r2SCAN+rVV10 and r2SCAN run on In2Ag2Te3S (C2) finished: strongest infrared line = 291 cm-1, strongest infrared line's intensity = 479 km/mol, total infrared intensity = 1412 km/mol, highest polar longitudinal frequency = 310 cm-1
r²SCAN run on Sr4LiSi4N8F (P4nc) finished: strongest infrared line = 950 cm-1, strongest infrared line's intensity = 6795 km/mol, total infrared intensity = 20776 km/mol, highest polar longitudinal frequency = 1116 cm-1
r2SCAN+rVV10 and r2SCAN run on InGaSnF6 (P3m1) finished: strongest infrared line = 484 cm-1, strongest infrared line's intensity = 626 km/mol, total infrared intensity = 2766 km/mol, highest polar longitudinal frequency = 561 cm-1
r2SCAN+rVV10 and PBEsol+U run on FeBa2SbS5 (Pnma) finished: strongest infrared line = 309 cm-1, strongest infrared line's intensity = 382 km/mol, total infrared intensity = 2962 km/mol, highest polar longitudinal frequency = 402 cm-1